DFT results

Sn$_{2}$Au$_{3}$Na (C2/c, #15)
functional: DFT-r2SCAN
atomic volume: 27 Å3/atom

LaLiI$_{2}$ (R$\bar{3}$m, #166)
functional: r2SCAN+rVV10
crystal density: 5.64 g/cc
cohesive energy: 3.47 eV per atom
DOS at the Fermi level: 0.291 per eV per atom

full-Heusler Pd$_{2}$LiGe, -3% uniaxial strain along [001]
functional: DFT-PBEsol
remark: doubtful
energy relative to the unstrained structure: -0.750 meV atom⁻¹

Pb$_{2}$SbTe (P4/mmm, #123)
functional: DFT-r2SCAN
calculated E$_{g}$: 0.0 eV

MoSiC$_{2}$ (P$\bar{4}$m2, #115)
functional: DFT (LDA)
remark: doubtful: it includes the strain energy of another functional's geometry
enthalpy of formation: 0.4 eV per atom

D022 hafnium trialuminide
functional: DFT-r2SCAN
calculated E$_{g}$: 0.0 eV

zinc-blende indium phosphide (F$\bar{4}$3m, #216)
functional: DFT-PBEsol
incompressibility: 68 GPa
experimental value: bulk modulus 72.5 GPa

Hf$_{2}$BaS$_{4}$ (P2/m, #10)
functional: DFT-r2SCAN
atomic volume: 25 Å3/atom